Computed values

Formula; Space group; Method; Result; experimental value
triclinic V(SO4)2; P1; r2SCAN+U; "effective mass of electrons at an angle of 11° to [10−1] 4.0 m₀; effective mass of electrons at an angle of 15° to [101] 5.2 m₀"; -
monoclinic Na3Bi2VSe6; C2/m; r2SCAN+rVV10; "me* at 3° from a 1.1 m₀; effective mass of electrons along the crystallographic b axis 3.2 m₀; electron effective mass at 3° from the normal to the ab plane 5.2 m₀"; -
GaSeF; Pnnm; r2SCAN+rVV10; "electron effective mass along the c axis 0.20 m₀; effective mass of electrons along the crystallographic b axis 0.36 m₀; effective mass of electrons along the crystallographic a axis 0.37 m₀"; -
monoclinic Na3MnBr6; C2/c; r2SCAN+U+rVV10; "effective mass of electrons at an angle of 8° to [101] 1.8 m₀; effective mass of electrons at an angle of 24° to [10−1] 2.9 m₀; effective mass of electrons along the crystallographic b axis 19 m₀"; -
Ba3EuBr4F4; P4mm; r2SCAN+rVV10; "in-plane (ab) electron effective mass 0.42 m₀; electron effective mass along the c axis 1.3 m₀"; -
Ba3Er2O5Cl2; I4/mmm; r2SCAN meta-GGA; "in-plane (ab) electron effective mass 0.51 m₀; electron effective mass along the c axis 0.90 m₀"; -
monoclinic C14H20FNOS; P21; r2SCAN+rVV10; effective mass of electrons along the crystallographic b axis 2.0 m₀; -
tetragonal KNaCmNbO5; P4/nmm; r2SCAN meta-GGA; "in-plane (ab) electron effective mass 0.89 m₀; electron effective mass along the c axis 1.6 m₀"; -
triclinic C20H28CoN4O12; P-1; r2SCAN+rVV10; "effective electron mass along a direction 22° from [010] 11 m₀; electron effective mass me* at 13° from c 45 m₀"; -
orthorhombic Sr2MgSe3; Pnma; r2SCAN+rVV10; "effective mass of electrons along the crystallographic b axis 0.32 m₀; effective mass of electrons along the crystallographic a axis 0.50 m₀; electron effective mass along the c axis 0.73 m₀"; -
tetragonal Fr3Hg2Cl7; I4/mmm; r2SCAN+rVV10; "in-plane (ab) electron effective mass 0.34 m₀; electron effective mass along the c axis 1.6 m₀"; -
NaCuCl4; P21/c; r2SCAN+rVV10; "me* (7° from a*) 1.6 m₀; effective mass of electrons along the crystallographic b axis 2.3 m₀; electron effective mass me* at 7° from c 8.7 m₀"; -
triclinic AlH5C6OCl2; P-1; r2SCAN+rVV10; "me* at 20° from a 1.1 m₀; [1−11]-direction electron mass 2.2 m₀; effective mass of electrons at an angle of 25° to [111] 7.8 m₀"; -
monoclinic Rb2MnNp2S6; C2/m; r2SCAN+rVV10; "effective mass of electrons along the crystallographic a axis 18 m₀; effective mass of electrons along the crystallographic b axis 21 m₀"; -
In3SiF7; Cm; r2SCAN+rVV10; "effective mass of electrons along the crystallographic b axis 0.63 m₀; effective mass of electrons along the crystallographic a axis 0.68 m₀; out-of-plane (⊥ ab) electron effective mass m* 2.1 m₀"; -
KNaY2Cl8; P2/m; r2SCAN+rVV10; "effective mass of electrons along the crystallographic b axis 0.60 m₀; me* at 13° from a 9.8 m₀; electron effective mass at 13° from the normal to the ab plane 43 m₀"; -
triclinic C13H15BrNO5Re; P-1; r2SCAN+rVV10; "effective mass of electrons at an angle of 20° to [110] 8.1 m₀; effective mass of electrons at an angle of 15° to [1−10] 12 m₀; electron effective mass me* at 21° from c 36 m₀"; -
monoclinic Gd4Po3S4; C2/m; r2SCAN+rVV10; "[10−1]-direction electron mass 0.11 m₀; effective mass of electrons along the crystallographic b axis 3.2 m₀; [101]-direction electron mass 8.1 m₀"; -
triclinic C28H34CoN4O12; P-1; r2SCAN+rVV10; me* at 3° from a 17 m₀; -
monoclinic Ra2BiAmO6; C2/m; r2SCAN meta-GGA; "effective mass of electrons along the crystallographic b axis 1.3 m₀; electron effective mass at 15° from the normal to the ab plane 2.8 m₀; me* at 15° from a 41 m₀"; -
monoclinic C2H6ONCl; P21/m; r2SCAN+rVV10; "electron effective mass along the c axis 2.2 m₀; effective mass of electrons along the crystallographic b axis 2.2 m₀; me* (⊥ bc) 16 m₀"; -
coesite (SiO2); -; r2SCAN meta-GGA; "electron effective mass at 18° from the normal to the ab plane 0.48 m₀; me* at 18° from a 0.48 m₀; effective mass of electrons along the crystallographic b axis 0.49 m₀"; SiO2 (amorphous): electron mass = 0.5 m_e (film, tunnelling effective mass, thermally grown thin oxide, Fowler-Nordheim tunnelling)
monoclinic SbNS2F6; C2/m; r2SCAN+rVV10; "me* (7° from a*) 1.7 m₀; effective mass of electrons along the crystallographic b axis 3.7 m₀; electron effective mass me* at 7° from c 27 m₀"; -
γ-NaAsSe2; -; r2SCAN+rVV10; "electron effective mass along the c axis 0.26 m₀; effective mass of electrons along the crystallographic b axis 0.64 m₀; effective mass of electrons along the crystallographic a axis 41 m₀"; -
rhombohedral Ba3LaNb3O12; R3m; r2SCAN meta-GGA; "in-plane (ab) electron effective mass 1.4 m₀; electron effective mass along the c axis 23 m₀"; -
triclinic CsSnSeS2; P-1; r2SCAN+rVV10; "effective electron mass along a direction 15° from [010] 0.35 m₀; me* at 13° from a 1.4 m₀; electron effective mass at 7° from the normal to the ab plane 2.0 m₀"; -
rhombohedral TlLaTeSe; R3m; r2SCAN+rVV10; "in-plane (ab) electron effective mass 0.96 m₀; electron effective mass along the c axis 1.6 m₀"; -
rhombohedral Cs3Tl3CaCl8; R-3m; r2SCAN+rVV10; "in-plane (ab) electron effective mass 0.67 m₀; electron effective mass along the c axis 0.94 m₀"; -
KAcTiS4; P21/m; r2SCAN+rVV10; "effective mass of electrons along the crystallographic b axis 1.1 m₀; electron effective mass along the c axis 2.1 m₀; me* (⊥ bc) 24 m₀"; -
C18H6Br2N2O2; P21/c; r2SCAN+rVV10; "effective mass of electrons along the crystallographic a axis 1.8 m₀; out-of-plane (⊥ ab) electron effective mass m* 12 m₀; effective mass of electrons along the crystallographic b axis 20 m₀"; -
orthorhombic Sr3GaN3; Pnma; r2SCAN meta-GGA; "effective mass of electrons along the crystallographic b axis 0.18 m₀; electron effective mass along the c axis 0.36 m₀; effective mass of electrons along the crystallographic a axis 0.42 m₀"; -
rhombohedral YH2Cl; R-3m; r2SCAN+rVV10; "in-plane (ab) electron effective mass 0.84 m₀; electron effective mass along the c axis 2.0 m₀"; -